Calculated properties

1. C<sub>12</sub>H<sub>12</sub>CdN<sub>12</sub> in No. 2: r2SCAN+rVV10 unit-cell volume (37 atoms) 403.7 Å³, volume per atom 10.91 Å³
2. Sn<sub>5</sub>Cu<sub>2</sub>Ag<sub>5</sub> in No. 156: rev-vdW-DF2 unit cell volume (12 atoms) 244.4 Å³, volume per atom 20.37 Å³
3. Ni<sub>17</sub>Y<sub>2</sub> in No. 166: DFT (r2SCAN) unit-cell volume (hexagonal axes, 57 atoms) 698.2 Å³
4. Zr<sub>4</sub>BC in No. 74: DFT (r2SCAN) unit cell volume (24 atoms) 436.6 Å³